Cu2HgSnTe4 (space group I-42m), (112) surface by DFT-r2SCAN → adsorption energy of the undissociated H2O molecule with the r²SCAN meta-GGA -0.26 eV